* SnGe2O6 (P-31m, no. 162): r2SCAN, harmonic r2SCAN frequency of the lowest optical mode at Γ (negative values denote imaginary frequencies) 174 cm^-1, maximum Γ-point phonon frequency ω_max (r²SCAN, no non-analytic term correction) 753 cm^-1, lowest r2SCAN vibrational frequency among modes that double the unit cell (negative for an imaginary mode) 107 cm^-1, max. imag. phonon freq. (r2SCAN, listed as negative, 0 if none) 0 cm^-1, upper limit of the r2SCAN phonon spectrum 786 cm^-1, average phonon frequency ⟨ω⟩ calculated with r2SCAN 433 cm^-1